We ran LDA on Li12As2BiP in Imm2, no. 44 and found that its mixing energy relative to Li6AsBi and Li6AsP in the P-6m2 structure is 4.028 meV/atom.